Simulation summary

1. Ce$_{3}$U$_{2}$O$_{8}$N$_{2}$ (space group C2/m): r2SCAN+U unit-cell volume 804.6 Å³, number of formula units Z 4, volume per atom 13.41 Å³
2. AgZn$_{2}$Ga (space group R3m): DFT-LDA volume of the unit cell (hexagonal axes) 181.5 Å³, number of atoms in the cell 12
3. Be$_{2}$Sn$_{2}$P$_{3}$Bi (space group C2): r2SCAN meta-GGA conventional cell volume (Z = 2) 355.1 Å³
4. Li$_{3}$Ga$_{8}$ (space group Immm): DFT (PBE) unit cell volume (22 atoms) 418.0 Å³
5. Ni2CuZn5 (space group I4/mmm): SG4 unit cell volume 195.8 Å³, number of formula units Z 2
6. KNaSi$_{2}$O$_{5}$ (space group P2$_{1}$/c): r2SCAN+rVV10 unit cell volume (36 atoms) 477.0 Å³
7. NiInSn (space group Amm2): PET-OMat-S (machine-learned potential) unit cell volume 119.7 Å³, number of formula units Z 2
8. ThCu2Zn3 (space group P6/mmm): r2SCAN meta-GGA unit cell volume (6 atoms) 98.22 Å³